DFT results

Calculations on NiPtBi2 (space group P-3m1) with r2SCAN yield a calculated band gap E_g of 0.00 eV.
Calculations on trigonal Bi4S4ICl3 (space group P3m1, trigonal) with rVV10 yield a calculated band gap E_g of 1.47 eV.
With HSE06, we obtain for tetragonal YAsS (space group P4/nmm, tetragonal) a calculated band gap E_g of 0.00 eV.
With HSE06, we obtain for cubic AlCoIrTi (space group F-43m, cubic) a calculated band gap E_g of 0.00 eV.
With r2SCAN, we obtain for monoclinic CuLa4O7 (space group C2/m, monoclinic) a calculated band gap E_g of 1.06 eV.
With HSE06, we obtain for TiSe (space group P63/mmc) (-1% uniaxial strain along [0001]) a calculated band gap E_g of 0.00 eV.
With M06-HF, we obtain for HfSi3C4 (space group Amm2) (Pm order) a calculated band gap E_g of 6.70 eV.
Calculations on Co2PdSn4 (space group R-3m) (+1.5% biaxial strain in the (0001) plane) with HSE03 yield a calculated band gap E_g of 0.00 eV.
With PBEsol+SOC, we obtain for tetragonal IrSr2H5 (space group I4mm, tetragonal) a calculated band gap E_g of 0.55 eV.
Calculations on monoclinic MgCd2STe2 (space group Cm, monoclinic) with r2SCAN yield a calculated band gap E_g of 1.51 eV.
With r2SCAN, we obtain for tetragonal ZnMg3Y4 (space group P4/mmm, tetragonal) a calculated band gap E_g of 0.00 eV.
Calculations on C4H5N3O5 (space group P-1) with r²SCAN+D3(BJ) yield a calculated band gap E_g of 2.82 eV.
With DD-RSH-CAM, we obtain for triclinic SnCsTe2S (space group P1, triclinic) a calculated band gap E_g of 1.56 eV.
Calculations on an ultrathin sheet of monoclinic BiSb3Se4Te2 (space group Cm, monoclinic) (2 layers thick) with PBEsol+D3(BJ) yield a calculated band gap E_g of 0.54 eV.
With r²SCANh, we obtain for cubic ZnMg3Te4 (space group P-43m, cubic) a calculated band gap E_g of 2.93 eV.
With vdW-DF3-opt2, we obtain for K5H4Br (space group R-3m) a calculated band gap E_g of 3.50 eV.